double perovskite Mn2FeSbO6 was studied in r2SCAN+U, where its maximum spin moment within an atomic sphere equals 4.20 μ_B and its altermagnetic stabilisation energy, min E_other − min EAM equals -2.4 meV per magnetic atom.

Within r2SCAN+U, NaLiFe2Si4O12 (space group C2, #5) is found to have a maximum spin moment within an atomic sphere of 4.01 μ_B.

CeNi2As2 (space group I4/mmm, #139) was studied in r2SCAN meta-GGA, where its maximum spin moment within an atomic sphere equals 0.86 μ_B.

Ba2Gd2Co4O11 (space group P2/m, #10) was studied in r2SCAN+U, where its maximum spin moment within an atomic sphere equals 6.91 μ_B.

Within r2SCAN meta-GGA, CeCdTl (space group P63/mmc, #194) is found to have a maximum spin moment within an atomic sphere of 1.26 μ_B.

RbLaCuO3 (space group C2/m) was studied in r2SCAN+U, where its maximum spin moment within an atomic sphere equals 0.53 μ_B.

Within r2SCAN meta-GGA, NiGaCr4Se8 (space group F-43m) is found to have a maximum spin moment within an atomic sphere of 2.89 μ_B.

Within r2SCAN meta-GGA, Ba3Mn3N5 (space group P-1, #2) is found to have a maximum spin moment within an atomic sphere of 3.23 μ_B.

Bi2MgNiO6 (space group P21/c) was studied in r2SCAN+U, where its maximum spin moment within an atomic sphere equals 1.67 μ_B, its avg. spin splitting (VBM − 1 eV to VBM) equals 0.035 eV, its average spin splitting in the lowest 1 eV of unoccupied states equals 0.043 eV, its highest degree of spin polarisation of an electric current equals 30 % and its altermagnetic stabilisation energy, min E_other − min EAM equals 20 meV per magnetic atom.

Within r2SCAN+U, CaMnSi2O6 (space group C2/c, #15) is found to have a maximum spin moment within an atomic sphere of 4.22 μ_B.

Within r2SCAN+U, CoP2O7 (space group P-1, #2) is found to have a maximum spin moment within an atomic sphere of 0.94 μ_B.

dittmarite-type KNiPO4·H2O was studied in r2SCAN+U, where its maximum spin moment within an atomic sphere equals 1.72 μ_B and its altermagnetic stabilisation energy, min E_other − min EAM equals -1.1 meV per magnetic atom.

Within r2SCAN meta-GGA, TaCoIrCu (space group F-43m, #216) is found to have a maximum spin moment within an atomic sphere of 1.35 μ_B.

Within r2SCAN meta-GGA, AgCrHfS4 (space group P2/m, #10) is found to have a maximum spin moment within an atomic sphere of 2.76 μ_B.

Cs2Li2NpSe4 (space group C2/m, #12) was studied in r2SCAN+rVV10, where its maximum spin moment within an atomic sphere equals 3.06 μ_B.

Within r2SCAN+U, Ba4ZrV3O12 (space group C2, #5) is found to have a maximum spin moment within an atomic sphere of 0.74 μ_B.

FeRhSn4 (space group I422) was studied in r2SCAN meta-GGA, where its maximum spin moment within an atomic sphere equals 2.67 μ_B.

Within r2SCAN+U, Sr3TiMoO7 (space group Imm2, #44) is found to have a maximum spin moment within an atomic sphere of 1.00 μ_B.

dicalcium manganate (space group Pbam, #55) was studied in r2SCAN+U, where its maximum spin moment within an atomic sphere equals 2.70 μ_B, its avg. spin splitting (VBM − 1 eV to VBM) equals 0.020 eV, its average spin splitting in the lowest 1 eV of unoccupied states equals 0.008 eV and its altermagnetic stabilisation energy, min E_other − min EAM equals 0.3 meV per magnetic atom. When Ca2MnO4 (K2NiF4 type) is measured, the ordered moment is 2 μB (for Mn, neutron diffraction).

Within r2SCAN+rVV10, Tl2PuSe3 (space group C2/m, #12) is found to have a maximum spin moment within an atomic sphere of 4.29 μ_B.

Within r2SCAN meta-GGA, Gd6MoO12 (space group R-3, #148) is found to have a maximum spin moment within an atomic sphere of 6.83 μ_B.

Within r2SCAN meta-GGA, Zr4NiSi (space group P4/mcc, #124) is found to have a maximum spin moment within an atomic sphere of 0.11 μ_B.

Hf4Mn3Ni (space group P2/m, #10) was studied in r2SCAN meta-GGA, where its maximum spin moment within an atomic sphere equals 3.44 μ_B.

Within r2SCAN+U, V3O2F5 (space group Immm, #71) is found to have a maximum spin moment within an atomic sphere of 1.55 μ_B and an altermagnetic stabilisation energy, min E_other − min EAM of -9.2 meV per magnetic atom.